Computed values

Calculations on LaRh2GeSb in P4/nmm, #129 with DFT-r2SCAN yield a plasma energy of 3.62 eV, a root mean square (RMS) electron velocity on the Fermi surface of 4.36 ×10⁵ m/s, a product of resistivity and mean free path of 17.6 ×10⁻¹⁶ Ω m², a minimum plasma energy ħω_p of 1.92 eV, a largest principal plasma frequency of 4.22 eV and a resistivity × MFP along the best axis of 13.1 ×10⁻¹⁶ Ω m².
Calculations on La2MgAu3Zn4 in P-4m2, #115 with DFT-r2SCAN yield a plasma energy of 5.08 eV, a root mean square (RMS) electron velocity on the Fermi surface of 5.96 ×10⁵ m/s, a product of resistivity and mean free path of 11.7 ×10⁻¹⁶ Ω m², a minimum plasma energy ħω_p of 4.06 eV, a largest principal plasma frequency of 5.52 eV and a resistivity × MFP along the best axis of 9.88 ×10⁻¹⁶ Ω m².
With DFT-r2SCAN, we obtain for Y3GeSe2 in P-3m1, #164 a plasma energy of 3.86 eV, a root mean square (RMS) electron velocity on the Fermi surface of 6.96 ×10⁵ m/s, a product of resistivity and mean free path of 23.4 ×10⁻¹⁶ Ω m², a minimum plasma energy ħω_p of 3.59 eV, a largest principal plasma frequency of 3.99 eV and a resistivity × MFP along the best axis of 22.1 ×10⁻¹⁶ Ω m².
Calculations on MgNi4Al8 in I4/mmm, #139 with DFT-r2SCAN yield a plasma energy of 4.57 eV, a root mean square (RMS) electron velocity on the Fermi surface of 5.67 ×10⁵ m/s, a product of resistivity and mean free path of 14.7 ×10⁻¹⁶ Ω m², a minimum plasma energy ħω_p of 4.08 eV, a largest principal plasma frequency of 4.80 eV and a resistivity × MFP along the best axis of 13.9 ×10⁻¹⁶ Ω m².
Calculations on La6RhAu3 in P21/c, #14 with DFT-r2SCAN yield a plasma energy of 1.64 eV, a root mean square (RMS) electron velocity on the Fermi surface of 1.84 ×10⁵ m/s, a product of resistivity and mean free path of 36.9 ×10⁻¹⁶ Ω m², a minimum plasma energy ħω_p of 1.42 eV, a largest principal plasma frequency of 1.93 eV and a resistivity × MFP along the best axis of 29.3 ×10⁻¹⁶ Ω m².
Calculations on LaMn4P12 in Im-3, #204 with DFT-r2SCAN yield a plasma energy of 1.45 eV, a root mean square (RMS) electron velocity on the Fermi surface of 2.26 ×10⁵ m/s, a product of resistivity and mean free path of 58.5 ×10⁻¹⁶ Ω m² and a spin polarization of the current of -83 %.
Calculations on Mg14CuSb in P-6m2, #187 with DFT-r2SCAN yield a plasma energy of 4.44 eV, a root mean square (RMS) electron velocity on the Fermi surface of 6.64 ×10⁵ m/s, a product of resistivity and mean free path of 17.5 ×10⁻¹⁶ Ω m², a minimum plasma energy ħω_p of 4.15 eV, a largest principal plasma frequency of 4.97 eV and a resistivity × MFP along the best axis of 14.8 ×10⁻¹⁶ Ω m².
Calculations on ScTi2Pt3 in P2/m with DFT-r2SCAN yield a plasma energy of 2.84 eV, a root mean square (RMS) electron velocity on the Fermi surface of 2.99 ×10⁵ m/s, a product of resistivity and mean free path of 20.1 ×10⁻¹⁶ Ω m², a minimum plasma energy ħω_p of 2.03 eV, a largest principal plasma frequency of 3.33 eV and a resistivity × MFP along the best axis of 15.0 ×10⁻¹⁶ Ω m².
Calculations on La4CoZn in F-43m, #216 with DFT-r2SCAN yield a plasma energy of 1.37 eV, a root mean square (RMS) electron velocity on the Fermi surface of 1.54 ×10⁵ m/s and a product of resistivity and mean free path of 43.5 ×10⁻¹⁶ Ω m².
Calculations on Ba2AgHfSe5 in Cmc21 with r2SCAN+rVV10 yield a plasma energy of 1.44 eV, a root mean square (RMS) electron velocity on the Fermi surface of 2.45 ×10⁵ m/s, a product of resistivity and mean free path of 61.3 ×10⁻¹⁶ Ω m², a minimum plasma energy ħω_p of 0.52 eV, a largest principal plasma frequency of 2.00 eV and a resistivity × MFP along the best axis of 33.2 ×10⁻¹⁶ Ω m².
With DFT-r2SCAN, we obtain for TiCo3Ga2 in P4/mmm a plasma energy of 3.69 eV, a root mean square (RMS) electron velocity on the Fermi surface of 4.76 ×10⁵ m/s, a product of resistivity and mean free path of 17.8 ×10⁻¹⁶ Ω m², a minimum plasma energy ħω_p of 1.18 eV, a largest principal plasma frequency of 4.45 eV and a resistivity × MFP along the best axis of 12.4 ×10⁻¹⁶ Ω m².
With DFT-r2SCAN, we obtain for Ti6BAs2 in P-62m, #189 a plasma energy of 1.99 eV, a root mean square (RMS) electron velocity on the Fermi surface of 2.49 ×10⁵ m/s, a product of resistivity and mean free path of 33.1 ×10⁻¹⁶ Ω m², a minimum plasma energy ħω_p of 1.24 eV, a largest principal plasma frequency of 2.96 eV and a resistivity × MFP along the best axis of 15.5 ×10⁻¹⁶ Ω m².